NiGa2CrO6 [C2/c], at 300 K / r2SCAN+U / lattice thermal conductivity (a): 16 W/(m K) / lattice thermal conductivity (b): 16 W/(m K) / lattice thermal conductivity (c): 24 W/(m K)